Simulation summary

We ran HSE06+D3 on beta-O (space group R3̄m) ((0001) in-plane biaxial strain of +1%) (remark: doubtful: two programs disagree under rVV10) and found that its lattice constant a is 3.458 Å, its lattice constant c is 11.21 Å, its mean distance to the nearest neighbour is 1.210 Å, its shortest distance from O to its first shell of neighbours is 1.210 Å, its longest distance from O to its first shell of neighbours is 1.210 Å and its strain normal to the (0001) plane is -0.395 %. Experiment gives unstrained O (β, rhombohedral, R-3m) a = 3.307, c = 11.256 Å (28 K, hexagonal axes). We ran r²SCAN on AlSb (-1% uniaxial deformation along [111]) and found that its lattice constant a is 6.172 Å, its density is 4.203 g/cm³, its mean distance to the nearest neighbour is 2.664 Å, its shortest distance from Sb to its first shell of neighbours is 2.664 Å, its longest distance from Sb to its first shell of neighbours is 2.675 Å and its mean transverse strain is 0.208 %. Experiment gives unstrained AlSb (cubic, F-43m) a density of 4.26 g/cm³ (298 K). Experiment gives unstrained AlSb (zincblende, F-43m) a = 6.13 Å (293 K). When Hf4ZrS5Se5 (space group Cm) is calculated with HSE06+D3, the lattice constant a is 13.93 Å, the lattice constant b is 3.686 Å, the lattice constant c is 14.17 Å, the density is 6.209 g/cm³, the mean distance to the nearest neighbour is 2.575 Å and the β of the conventional cell is 91.44 °. We ran GGA-PBEsol on BaSr4Y4 (space group I4/mmm) and found that its lattice constant a is 11.51 Å, its lattice constant c is 5.397 Å, its density is 3.921 g/cm³ and its mean distance to the nearest neighbour is 3.745 Å.